First-principles data

At the DFT (r2SCAN) level, La2SnS5 [Pbam] shows a vibrational entropy at 50 K of 25.6 J/(mol K), a vibrational entropy at 100 K of 84.0 J/(mol K), a vibrational entropy at 200 K of 185.6 J/(mol K), a vibrational entropy at 298 K of 257.6 J/(mol K), a vibrational entropy at 600 K of 391.2 J/(mol K) and a vibrational entropy at 1000 K of 492.0 J/(mol K).